1. Cu3Si2 [R-3m, no. 166]: DFT-PBEsol average volume per atom 12.2 A^3/atom
2. Bi15O16Te2Cl15 [P4mm, no. 99]: HSE06+D3 average volume per atom 18.1 A^3/atom